Simulation summary

- UC5O6N2H2 (C2/c, no. 15): r²SCAN+rVV10 total spin moment 0.00 μB per formula unit
- RuTc3Y2 (P63/mmc, no. 194): DFT (r2SCAN) magnetic moment per formula unit 0.00 μB
- SnFe3Si (P4/nmm, no. 129): DFT (r2SCAN) (remark: the magnetic order is undecided) magnetic moment per formula unit 0.00 μB
- Ni2SrF6 (P-31m, no. 162): DFT-PBEsol total magnetic moment 4.00 μB per formula unit
- BiPb4 (R-3m, no. 166): r²SCAN+rVV10 total magnetic moment per formula unit 0.00 μB
- Al3InN4 (I-42m, no. 121): DFT (r2SCAN) net magnetisation per formula unit 0.00 μB
- V2ErCs3O8 (P-3m1, no. 164): r²SCAN+SOC (remark: another spin order may be lower) total magnetic moment per formula unit 2.95 μB
- Bi2Ca2O7 (P3121, no. 152): DFT (r2SCAN) total spin moment per formula unit 0.00 μB